Calculated properties

Q: What does r2SCAN meta-GGA give for LiEuGe2 (space group Pnma)?
A: The mean Bader basin volume V_Bader of Li is 3.8 Å^3, the mean Bader basin volume V_Bader of Eu is 21.2 Å^3 and the mean Bader basin volume V_Bader of Ge is 30.6 Å^3.